First-principles data

Q: What does DFT-r2SCAN give for ScAgIn (P63/mmc)?
A: The plasma frequency is 4.87 eV, the rms Fermi velocity is 5.62 ×10⁵ m/s, the resistivity times mean free path is 12.8 ×10⁻¹⁶ Ω m², the lowest plasma frequency is 3.90 eV, the highest plasma frequency is 6.38 eV and the resistivity times mean free path along best axis is 8.02 ×10⁻¹⁶ Ω m².